Task: estimate the PET-MAD-S 1.6 (machine-learned potential) result for Pb5CdSe6 (C2/m).
Answer: conventional cell volume (Z = 2) 683.2 Å³

Task: estimate the HSE12s result for IrCoRhAl4 (Amm2, #38).
Answer: conventional cell volume (14 atoms) 194.2 Å³ and volume per atom 13.87 Å³

Task: estimate the SevenNet-0 (machine-learned potential) result for BeZnCdTe3 (Cc, #9).
Answer: conventional cell volume (24 atoms) 695.0 Å³

Task: estimate the PBEsol result for β-cobalt metal.
Answer: conventional cell volume 41.42 Å³ and number of atoms in the cell 4

Task: estimate the r2SCAN+rVV10 result for GeAsSe (Pnna, #52).
Answer: conventional cell volume 617.3 Å³ and number of atoms in the cell 24

Task: estimate the PET-OMat-S (machine-learned potential) result for Ti2Ru3Sn (P-3m1, #164).
Answer: conventional cell volume (Z = 1) 91.79 Å³ and volume per atom 15.30 Å³

Q: What does PBE give for Ta3NbN4O4 (Cm, #8)?
A: The conventional cell volume is 329.6 Å³ and the number of atoms in the cell is 24.

Task: estimate the vdW-DF-C09 result for InBN2 (P3m1, #156).
Answer: conventional cell volume 42.35 Å³ and number of atoms in the cell 4

Q: What does MACE-MPA-0 (machine-learned potential) give for Sn2SiSe3S (Cc, #9)?
A: The conventional cell volume is 845.6 Å³, the number of formula units Z is 4 and the volume per atom is 30.20 Å³.

Q: What does r²SCAN give for K2RuTaO6 (Fm-3m, #225)?
A: The conventional cell volume is 487.6 Å³ and the number of atoms in the cell is 40.

Task: estimate the PBEsol result for Hg2Zn5O7 (I-4m2).
Answer: conventional cell volume 368.0 Å³ and number of atoms in the cell 28

Q: What does SevenNet-l3i5 (machine-learned potential) give for Sc2Hf2O7 (Fd-3m)?
A: The conventional cell volume (Z = 8) is 1071 Å³ and the volume per atom is 12.17 Å³.

Task: estimate the PBEsol result for Li5Pd (P-62m, #189).
Answer: conventional cell volume (Z = 1) 94.02 Å³

Q: What does r2SCAN+rVV10 give for SnP2O6F2 (P-3, #147)?
A: The conventional cell volume (Z = 1) is 144.4 Å³.

Q: What does r²SCAN give for Li4MoPtSi2 (P-4m2, #115)?
A: The conventional cell volume (8 atoms) is 110.2 Å³ and the volume per atom is 13.78 Å³.

Q: What does PBEsol give for TaRh3Zn2 (P4/mmm)?
A: The conventional cell volume is 84.64 Å³ and the number of atoms in the cell is 6.